formula, symmetry, functional, B0 [GPa]
Sc4NSe3, No. 65, r²SCAN, 102
TlMgInCl6, P-31c, r²SCAN+rVV10, 23
Ag3AlGa2O6, No. 12, MACE-MPA-0 (machine-learned potential), 144
Fe3Sc5O12, P31m, r²SCAN, 180
HoPtAs, No. 194, r²SCAN, 126
Ba2AgO3, No. 71, r²SCAN, 86
Ca2YPd9, No. 123, r²SCAN, 117
PdCu7, No. 225, r²SCAN, 166
NbMo3, No. 123, PET-OMAD-S (machine-learned potential), 230
Ca3Mo2O7, No. 9, r²SCAN+U, 155
Sc2Hf2BiSb, No. 107, r²SCAN, 89
Nb2V4O9, No. 165, r²SCAN, 185
Hf3TaC4, Cmmm, GGA-PBEsol, 274
HgCN2, No. 166, DFT-LDA, 102
BaAgAu2, No. 166, r²SCAN, 55
cubic CsGeBr3, No. 221, r²SCAN+rVV10, 28
Na2CrO4, No. 70, r²SCAN, 42
orthorhombic inverse perovskite Sr3SiO, -, r²SCAN+rVV10, 52
C10H6Br4Cl2CoN2, No. 117, r²SCAN+rVV10, 19
SrCr2(P2O7)2, No. 2, r²SCAN+U, 84
Mn3O5F, No. 2, r²SCAN+U, 204
Rh4IrGa5, No. 123, r²SCAN, 217
ScTi9N9, No. 2, r²SCAN, 259
BaSrPt, I4mm, HSE, 24
Pb2P2Se6, No. 148, r²SCAN, 16
ordered Cr2Ga0.5Al0.5, No. 123, r²SCAN, 106
C3H4Cl2CuN2S, No. 14, r²SCAN+rVV10, 21
Ba2SnIn, Cm, PET-MAD-S 1.6 (machine-learned potential), 19
V5CrMn4, No. 123, r²SCAN, 98
SrCd2As2, No. 164, MACE-MPA-0 (machine-learned potential), 48
shirokshinite (KNaMg2Si4O10F2), -, r²SCAN, 74
Cs2LiAsO3, No. 11, r²SCAN, 24